Calculated properties

[DFT (r2SCAN)] SrAg3S3 [R-3]: principal component of the electric field gradient at the silver site = 3.02 ×10²¹ V/m², EFG asymmetry parameter η at the Ag site = 0.59, principal component of the electric field gradient at the strontium site = -0.40 ×10²¹ V/m², EFG asymmetry parameter η at the Sr site = 0.00, size of the Sr NMR quadrupolar coupling C_Q = 2.92 MHz, highest NQR transition frequency for Sr = 0.487 MHz
[DFT (r2SCAN)] Sr-Pd-Cu compound SrPdCu4 [F-43m]: principal component of the electric field gradient at the strontium site = 0.00 ×10²¹ V/m², principal component of the electric field gradient at the palladium site = 0.00 ×10²¹ V/m², principal component of the electric field gradient at the copper site = -4.03 ×10²¹ V/m², EFG asymmetry parameter η at the Cu site = 0.00, size of the Cu NMR quadrupolar coupling C_Q = 21.4 MHz, highest NQR transition frequency for Cu = 10.7 MHz
[DFT (r2SCAN)] lithium cadmium indium oxide LiCdInO3 [P21/m]: principal component of the electric field gradient at the lithium site = -0.128 ×10²¹ V/m², EFG asymmetry parameter η at the Li site = 0.96, size of the Li NMR quadrupolar coupling C_Q = 0.124 MHz, highest NQR transition frequency for Li = 0.071 MHz, principal component of the electric field gradient at the cadmium site = 11.8 ×10²¹ V/m², EFG asymmetry parameter η at the Cd site = 0.25
[DFT (r2SCAN)] NbVAl [Pnma]: principal component of the electric field gradient at the niobium site = -2.53 ×10²¹ V/m², EFG asymmetry parameter η at the Nb site = 0.34, size of the Nb NMR quadrupolar coupling C_Q = 19.6 MHz, highest NQR transition frequency for Nb = 3.23 MHz, principal component of the electric field gradient at the vanadium site = 3.34 ×10²¹ V/m², EFG asymmetry parameter η at the V site = 0.29
[DFT (r2SCAN)] Sc2Pd2Al [Immm]: principal component of the electric field gradient at the scandium site = -1.51 ×10²¹ V/m², EFG asymmetry parameter η at the Sc site = 0.96, size of the Sc NMR quadrupolar coupling C_Q = 8.01 MHz, highest NQR transition frequency for Sc = 1.55 MHz, principal component of the electric field gradient at the palladium site = 14.2 ×10²¹ V/m², EFG asymmetry parameter η at the Pd site = 0.21
[DFT (r2SCAN)] ZnInGa6 [Pmm2]: principal component of the electric field gradient at the zinc site = 0.19 ×10²¹ V/m², EFG asymmetry parameter η at the Zn site = 0.16, size of the Zn NMR quadrupolar coupling C_Q = 0.564 MHz, highest NQR transition frequency for Zn = 0.168 MHz, principal component of the electric field gradient at the indium site = -4.52 ×10²¹ V/m², EFG asymmetry parameter η at the In site = 0.16
[DFT (r2SCAN)] Hf-Nb-Bi compound Hf2NbBi [P4/mmm]: principal component of the electric field gradient at the hafnium site = -7.01 ×10²¹ V/m², EFG asymmetry parameter η at the Hf site = 0.00, size of the Hf NMR quadrupolar coupling C_Q = 572 MHz, highest NQR transition frequency for Hf = 122 MHz, principal component of the electric field gradient at the niobium site = 14.1 ×10²¹ V/m², EFG asymmetry parameter η at the Nb site = 0.00
[DFT (r2SCAN)] Sc4InSiN2 [P-6m2]: principal component of the electric field gradient at the indium site = -28.3 ×10²¹ V/m², EFG asymmetry parameter η at the In site = 0.00, size of the In NMR quadrupolar coupling C_Q = 529 MHz, highest NQR transition frequency for In = 88.1 MHz, principal component of the electric field gradient at the silicon site = -9.30 ×10²¹ V/m², EFG asymmetry parameter η at the Si site = 0.00
[DFT (r2SCAN)] Ba5Pd2Au [I4/mcm]: principal component of the electric field gradient at the palladium site = -7.20 ×10²¹ V/m², EFG asymmetry parameter η at the Pd site = 0.32, size of the Pd NMR quadrupolar coupling C_Q = 115 MHz, highest NQR transition frequency for Pd = 33.8 MHz
[DFT (r2SCAN)] Ca-Pt-Ag-Zn compound Ca2Pt3AgZn4 [P-4m2]: principal component of the electric field gradient at the calcium site = 1.98 ×10²¹ V/m², EFG asymmetry parameter η at the Ca site = 0.20, size of the Ca NMR quadrupolar coupling C_Q = 1.95 MHz, highest NQR transition frequency for Ca = 0.417 MHz, principal component of the electric field gradient at the silver site = 10.4 ×10²¹ V/m², EFG asymmetry parameter η at the Ag site = 0.00
[DFT (r2SCAN)] Cu5Te2S2 [C2/m]: principal component of the electric field gradient at the tellurium site = 45.0 ×10²¹ V/m², EFG asymmetry parameter η at the Te site = 0.02, principal component of the electric field gradient at the sulfur site = 1.29 ×10²¹ V/m², EFG asymmetry parameter η at the S site = 0.18, size of the S NMR quadrupolar coupling C_Q = 2.16 MHz, highest NQR transition frequency for S = 1.09 MHz
[DFT (r2SCAN)] Ba2Cu2Al3 [C2/m]: principal component of the electric field gradient at the barium site = -22.7 ×10²¹ V/m², EFG asymmetry parameter η at the Ba site = 0.77, size of the Ba NMR quadrupolar coupling C_Q = 129 MHz, highest NQR transition frequency for Ba = 70.8 MHz, principal component of the electric field gradient at the copper site = 2.32 ×10²¹ V/m², EFG asymmetry parameter η at the Cu site = 0.19
[DFT (r2SCAN)] Ti3TaC2N2 [R-3m]: principal component of the electric field gradient at the nitrogen site = -0.25 ×10²¹ V/m², EFG asymmetry parameter η at the N site = 0.00, size of the N NMR quadrupolar coupling C_Q = 0.125 MHz, highest NQR transition frequency for N = 0.094 MHz
[DFT (r2SCAN)] strontium manganese zinc germanide Sr2MnZn3Ge4 [P-4m2]: principal component of the electric field gradient at the strontium site = 1.38 ×10²¹ V/m², EFG asymmetry parameter η at the Sr site = 0.86, size of the Sr NMR quadrupolar coupling C_Q = 10.2 MHz, highest NQR transition frequency for Sr = 1.59 MHz, principal component of the electric field gradient at the manganese site = -1.10 ×10²¹ V/m², EFG asymmetry parameter η at the Mn site = 0.00
[r2SCAN+U] strontium manganese titanium oxide Sr2MnTiO6 [P4/mmm]: principal component of the electric field gradient at the strontium site = -0.76 ×10²¹ V/m², EFG asymmetry parameter η at the Sr site = 0.85, size of the Sr NMR quadrupolar coupling C_Q = 5.61 MHz, highest NQR transition frequency for Sr = 0.877 MHz, principal component of the electric field gradient at the manganese site = 3.53 ×10²¹ V/m², EFG asymmetry parameter η at the Mn site = 0.00
[DFT (r2SCAN)] V-Pd-Al compound V3Pd12Al [P4/mmm]: principal component of the electric field gradient at the aluminum site = 0.04 ×10²¹ V/m²
[DFT (r2SCAN)] Sr-Mg-Au-Al compound SrMgAu4Al2 [R-3m]: principal component of the electric field gradient at the strontium site = -0.49 ×10²¹ V/m², EFG asymmetry parameter η at the Sr site = 0.00, size of the Sr NMR quadrupolar coupling C_Q = 3.65 MHz, highest NQR transition frequency for Sr = 0.608 MHz, principal component of the electric field gradient at the magnesium site = 0.51 ×10²¹ V/m², EFG asymmetry parameter η at the Mg site = 0.00
[DFT (r2SCAN)] orthorhombic YF3 [Pnma]: principal component of the electric field gradient at the yttrium site = 6.89 ×10²¹ V/m², EFG asymmetry parameter η at the Y site = 0.50
[DFT (r2SCAN)] Ni-Ag-Zn compound Ni5AgZn6 [Cmmm]: principal component of the electric field gradient at the silver site = 6.05 ×10²¹ V/m², EFG asymmetry parameter η at the Ag site = 0.03
[r2SCAN+rVV10] Y6Sn2SbTe3 [C2/m]: principal component of the electric field gradient at the tin site = 1.12 ×10²¹ V/m², EFG asymmetry parameter η at the Sn site = 0.16, principal component of the electric field gradient at the antimony site = 1.94 ×10²¹ V/m², EFG asymmetry parameter η at the Sb site = 0.52, size of the Sb NMR quadrupolar coupling C_Q = 25.5 MHz, highest NQR transition frequency for Sb = 7.31 MHz
[r2SCAN+rVV10] In3I2Cl [I4/mmm]: principal component of the electric field gradient at the iodine site = 0.67 ×10²¹ V/m², EFG asymmetry parameter η at the I site = 0.00, size of the I NMR quadrupolar coupling C_Q = 11.2 MHz, highest NQR transition frequency for I = 3.36 MHz, principal component of the electric field gradient at the chlorine site = 0.066 ×10²¹ V/m², EFG asymmetry parameter η at the Cl site = 0.00
[r2SCAN+rVV10] calcium yttrium silver telluride CaYAgTe3 [C2/m]: principal component of the electric field gradient at the silver site = 2.75 ×10²¹ V/m², EFG asymmetry parameter η at the Ag site = 0.83, principal component of the electric field gradient at the calcium site = -1.31 ×10²¹ V/m², EFG asymmetry parameter η at the Ca site = 0.39, size of the Ca NMR quadrupolar coupling C_Q = 1.30 MHz, highest NQR transition frequency for Ca = 0.274 MHz
[DFT (r2SCAN)] sodium scandium indium fluoride NaScIn2F6 [R3m]: principal component of the electric field gradient at the sodium site = 0.23 ×10²¹ V/m², EFG asymmetry parameter η at the Na site = 0.00, size of the Na NMR quadrupolar coupling C_Q = 0.575 MHz, highest NQR transition frequency for Na = 0.288 MHz, principal component of the electric field gradient at the scandium site = 0.53 ×10²¹ V/m², EFG asymmetry parameter η at the Sc site = 0.00
[DFT (r2SCAN)] Sc-Mg-Zn compound Sc5MgZn3 [P63/mcm]: principal component of the electric field gradient at the magnesium site = -0.61 ×10²¹ V/m², EFG asymmetry parameter η at the Mg site = 0.00, size of the Mg NMR quadrupolar coupling C_Q = 2.95 MHz, highest NQR transition frequency for Mg = 0.885 MHz, principal component of the electric field gradient at the zinc site = -2.56 ×10²¹ V/m², EFG asymmetry parameter η at the Zn site = 1